{"formula": "skutterudite Fe4CeP12", "case": "v_Ce center, at the chemical potential limit most favorable to the defect", "xc": "r2SCAN with HSE06 band edges", "remark": "further charges may be stable", "formation energy with Fermi level at valence band top (charge -4) [eV]": 3.36}
{"formula": "BaPb4Cl10", "sg": "R-3m", "xc": "r2SCAN+rVV10", "mean electron mass [m_e]": 0.88}
{"formula": "tetragonal MgBaAsF", "sg": "P4/nmm, no. 129", "case": "C_As center, at the chemical potential limit most favorable to the defect", "xc": "r2SCAN with HSE06 band edges", "formation energy with Fermi level in mid gap [eV]": 1.94}
{"formula": "rhombohedral YScS3", "sg": "R3c, no. 161", "xc": "r²SCAN", "static permittivity": 18.3}
{"formula": "monoclinic Sn3Li2Br8", "sg": "C2/m, no. 12", "xc": "r2SCAN+rVV10", "volume [Å³/atom]": 31.4}
{"formula": "tetragonal AlY2LaC", "sg": "P4/mmm, no. 123", "xc": "r²SCAN", "interband ε2 (0.5 eV)": 27, "interband ε2 (0.75 eV)": 21, "interband ε2 (1 eV)": 17, "interband ε2 (1.25 eV)": 17, "interband ε2 (1.5 eV)": 20, "interband ε2 (2 eV)": 18}
{"formula": "orthorhombic ReO2Cl3", "sg": "Pnnm, no. 58", "xc": "r2SCAN+rVV10", "rms displacement along one axis at 298 K (Re) [Å]": 0.133, "rms displacement along one axis at 298 K (O) [Å]": 0.167, "rms displacement along one axis at 298 K (Cl) [Å]": 0.158}
{"formula": "monoclinic CaSi2O5", "xc": "HSE", "calculated least direct gap [eV]": 7.19}